Calculated properties

r²SCAN predicts that AcWN$_{3}$ [R3c] has an electron density of states mass of 2.5 m_e, an effective density of conduction states at 300 K of 9.9e+19 per cm³, a distance to the next conduction band of 0.16 eV, a hole mass of 1.1 m_e, a hole density of states mass of 2.2 m_e and an effective density of valence states at 300 K of 8.4e+19 per cm³.

r2SCAN+rVV10 gives C$_{10}$H$_{6}$CaN$_{4}$O$_{4}$ [I4$_{1}$/amd] an electron density of states mass of 7.2 m_e, an effective density of conduction states at 300 K of 4.8e+20 per cm³, a distance to the next conduction band of 0.00 eV, a hole mass of 7.7 m_e, a hole density of states mass of 14 m_e and an effective density of valence states at 300 K of 1.3e+21 per cm³.

r2SCAN+rVV10 gives AgIn3Se5 [P1] an electron density of states mass of 0.12 m_e, an effective density of conduction states at 300 K of 1e+18 per cm³, a distance to the next conduction band of 2.45 eV, a hole mass of 0.70 m_e, a hole density of states mass of 1.2 m_e and an effective density of valence states at 300 K of 3.2e+19 per cm³.

r2SCAN+U gives Sr2CrTaO6 [I4/m] an electron density of states mass of 1.8 m_e, an effective density of conduction states at 300 K of 6.1e+19 per cm³, a distance to the next conduction band of its spin of 0.22 eV, a hole mass of 3.1 m_e, a hole density of states mass of 4.9 m_e and an effective density of valence states at 300 K of 2.7e+20 per cm³.

r²SCAN predicts that Ag$_{3}$InF$_{6}$ [P2$_{1}$/c] has an electron density of states mass of 0.45 m_e, an effective density of conduction states at 300 K of 7.6e+18 per cm³, a distance to the next conduction band of 2.75 eV, a hole mass of 14 m_e, a hole density of states mass of 12 m_e and an effective density of valence states at 300 K of 1e+21 per cm³.

r2SCAN+rVV10 gives Ba2OSe [Pmn21] an electron density of states mass of 0.55 m_e, an effective density of conduction states at 300 K of 1e+19 per cm³, a distance to the next conduction band of 0.62 eV, a hole mass of 0.98 m_e, a hole density of states mass of 2.2 m_e and an effective density of valence states at 300 K of 8e+19 per cm³.

r2SCAN+U gives HgCrF5 [C2/c] an electron density of states mass of 0.72 m_e, an effective density of conduction states at 300 K of 1.5e+19 per cm³, a distance to the next conduction band of its spin of 1.24 eV, a hole mass of 38 m_e, a hole density of states mass of 26 m_e and an effective density of valence states at 300 K of 3.3e+21 per cm³.

r2SCAN+rVV10 predicts that Sr$_{4}$Sn$_{2}$Se$_{9}$ [Pbam] has an electron density of states mass of 0.99 m_e, an effective density of conduction states at 300 K of 2.5e+19 per cm³, a distance to the next conduction band of 0.00 eV, a hole mass of 2.7 m_e, a hole density of states mass of 3.5 m_e and an effective density of valence states at 300 K of 1.7e+20 per cm³.

r2SCAN+rVV10 predicts that Na$_{3}$PuI$_{6}$ [C2] has an electron density of states mass of 23 m_e, an effective density of conduction states at 300 K of 2.8e+21 per cm³, a distance to the next conduction band of its spin of 0.01 eV, a hole density of states mass of 21 m_e, an effective density of valence states at 300 K of 2.5e+21 per cm³ and a distance to the next valence band of its spin of 0.21 eV.

r2SCAN+U+rVV10 gives Cs$_{3}$Tl$_{3}$CrBr$_{8}$ [C2/m] an electron density of states mass of 3.9 m_e, an effective density of conduction states at 300 K of 2e+20 per cm³, a distance to the next conduction band of its spin of 1.13 eV, a distance to the conduction bottom of the other spin of 1.14 eV, a hole mass of 15 m_e and a hole density of states mass of 6.4 m_e.

r2SCAN+rVV10 predicts that C30H32N6O2 [P-1] has an electron density of states mass of 6.3 m_e, an effective density of conduction states at 300 K of 3.9e+20 per cm³, a distance to the next conduction band of 0.30 eV, a hole mass of 3.6 m_e, a hole density of states mass of 3.4 m_e and an effective density of valence states at 300 K of 1.6e+20 per cm³.

r2SCAN+rVV10 predicts that C16H10N2OS [P-1] has an electron density of states mass of 12 m_e, an effective density of conduction states at 300 K of 1.1e+21 per cm³, a distance to the next conduction band of 0.08 eV, a hole mass of 14 m_e, a hole density of states mass of 8.7 m_e and an effective density of valence states at 300 K of 6.4e+20 per cm³.